DFT results

crystal, space group, case, theory, remark, result
rhombohedral IrSc6O12, R-3, temperature: 300, Boltzmann equation in the hybrid HSE06, without scattering by spins, "direction-averaged lattice thermal conductivity κ_lat at 300 K from the HSE06 phonon BTE 6.48 W/(m K); smallest principal value of the HSE06 BTE lattice thermal conductivity tensor at 300 K 5.98 W/(m K); lattice thermal conductivity anisotropy ratio κ_max/κ_min at 300 K (BTE, HSE06) 1.25"
rhombohedral IrVB2O6, R-3, "temperature: 300, grain: 50", Boltzmann equation in the hybrid HSE06, without scattering by spins, "direction-averaged lattice thermal conductivity κ_lat at 300 K from the HSE06 phonon BTE 41.22 W/(m K); smallest principal value of the HSE06 BTE lattice thermal conductivity tensor at 300 K 29.92 W/(m K); lattice thermal conductivity anisotropy ratio κ_max/κ_min at 300 K (BTE, HSE06) 1.57; κ_l,avg (HSE06, T = 300 K, grain size 50 nm) 13.2 W/(m K)"